First-principles data

When Ga2S2Te (Cc) is calculated with DFT-HSE06, the unit cell volume is 527.4 Å³ and the number of formula units Z is 4.
When WMo3Cr4N8 (P-3m1) is calculated with DFT-r2SCAN (remark: doubtful), the unit cell volume is 144.6 Å³ and the number of formula units Z is 1.
We ran revPBE on HgSO4 (Pmn21) (remark: it relaxed far from the starting structure) and found that its unit cell volume (Z = 2) is 222.8 Å³.
When PbSc2O4 (Cmcm) is calculated with r2SCAN+rVV10, the unit cell volume (28 atoms) is 359.5 Å³ and the volume per atom is 12.84 Å³.